First-principles data

Formula, Symmetry, Theory, E_hull [meV/atom], E_coh per atom [eV/atom], DOS at the Fermi level [per eV per atom], γ_bare [mJ/(mol K²)], ρ [g/cm³], Formation energy with SOC [eV/atom]
BaPt₃Ge₂ (barium platinum germanide), "C2/m, monoclinic", r2SCAN meta-GGA, 72, 5.17, 0.44, 6.24, 11.86, -0.668